First-principles data

DFT (r2SCAN) gives silver magnesium selenide (AgMg5Se6) (space group C2/m) an energy above the ground-state hull of 67 meV/atom, a cohesive energy of the solid of 3.39 eV/atom, a DOS at the Fermi level of 0.44 per eV per atom, a γ_bare of 12.5 mJ/(mol K²) and a calculated density of 4.69 g/cm³.